Simulation summary

Crystal & Symmetry & Method & Result \\
\hline
AuMg2Zr & I4/mmm & r²SCAN & unit-cell volume (16 atoms) 319.6 Å³ \\
Hg4Ni & Im-3m & r2SCAN+rVV10 & cell volume V 218.9 Å³; number of formula units Z 2 \\
rock salt CHf & - & GGA-PBE & cell volume 100.6 Å³; number of atoms in the cell 8 \\
Cd5S2SeTe2 & Cm & GGA-PBEsol & conventional cell volume 577.1 Å³; number of formula units Z 2; volume per atom 28.85 Å³ \\
NaAlS2 & P-4m2 & GGA-PBEsol & cell volume (Z = 1) 90.74 Å³ \\
Sc7In3 & Immm & GGA-PBEsol & conventional cell volume (20 atoms) 448.2 Å³ \\
AlF4Rb & P-62m & r2SCAN+rVV10 & unit-cell volume (Z = 3) 255.6 Å³ \\
Zr2Cr3B14 & P-6m2 & r²SCAN & conventional cell volume 160.4 Å³; number of formula units Z 1 \\
BiN3Nb3Ta & Cm & GGA-PBEsol & unit cell volume (Z = 2) 235.1 Å³; volume per atom 14.70 Å³ \\
stannite Cu2HgSiTe4 & I-42m & GGA-PBEsol & unit cell volume 438.0 Å³; number of atoms in the cell 16 \\
AlCrF6Na & Pc & r2SCAN+U & conventional cell volume 211.7 Å³; number of atoms in the cell 18; volume per atom 11.76 Å³ \\
Si4Ti5 & Pnma & r²SCAN & unit cell volume (36 atoms) 542.9 Å³ \\
CdHgSeTe & P3m1 & PET-OMat-S (machine-learned potential) & unit cell volume (4 atoms) 133.7 Å³ \\
BiO5RbSr2 & Immm & r2SCAN+rVV10 & unit cell volume 306.4 Å³; number of formula units Z 2; volume per atom 17.02 Å³ \\
FO4Sr2V & Pbcm & r²SCAN & unit-cell volume 541.4 Å³; number of formula units Z 4 \\
Hf2Zr2O & P4/mmm & SCAN & volume of the conventional unit cell (5 atoms) 90.72 Å³ \\